Computed values

anti-CdI2-type Ti₂O, +2% strain applied along the [11̄00] axis by HISS => lowest optical phonon at the zone centre (negative if imaginary) 193.3 cm⁻¹
Ag₃Al (Cmmm, no. 65), using the Zn₃Al cell parameters by PET-MAD-S 1.6 (machine-learned potential) => lowest optical phonon at the zone centre (negative if imaginary) 57.32 cm⁻¹
SiC (Cm, no. 8), at 3 GPa by GFN1-xTB (tight binding) => lowest optical phonon at the zone centre (negative if imaginary) 200.4 cm⁻¹
TiP₂O₆F₂ (P3̄m1, no. 164), +1.5% (0001) biaxial strain, out-of-plane dimension fixed by rVV10 => lowest optical phonon at the zone centre (negative if imaginary) 35.48 cm⁻¹
Ca₂Zn₃S₄Se (I4̄m2, no. 119) by r2SCAN+D4 => lowest optical phonon at the zone centre (negative if imaginary) -29.55 cm⁻¹, mean electronic relative permittivity 4.720, long-wavelength refractive index (mean over directions) 2.173, birefringence (extraordinary less ordinary index) -0.023
NaCd₂AlTe₄ (I4̄2m, no. 121) by MACE-MPA-0+D3(BJ) (machine-learned potential) (remark: doubtful: it relaxed to a cell whose proportions differ from the given one's by over 8%) => lowest optical phonon at the zone centre (negative if imaginary) 27.92 cm⁻¹
CuIn2SbSe2 (I-4m2), on the lattice of CuIn2AsSe2 by PBEsol => lowest optical phonon at the zone centre (negative if imaginary) 14.98 cm⁻¹
ordered Mg₀.₅Hg₀.₅GeAs₂ (I4̄, no. 82), +2.4% strain applied along the [001] axis by BEEF-vdW => lowest optical phonon at the zone centre (negative if imaginary) 36.66 cm⁻¹